Computed values

Task: estimate the r2SCAN+rVV10 result for C24H28Ni2 in P-1.
Answer: mean atoms-in-molecules (AIM) charge on Ni 0.72 e, mean atoms-in-molecules (AIM) charge on C -0.10 e and mean atoms-in-molecules (AIM) charge on H 0.03 e

Q: What does r2SCAN+rVV10 give for Rb5N2I4 in P2/m?
A: The mean atoms-in-molecules (AIM) charge on Rb is 0.82 e, the mean atoms-in-molecules (AIM) charge on N is -0.41 e and the mean atoms-in-molecules (AIM) charge on I is -0.82 e.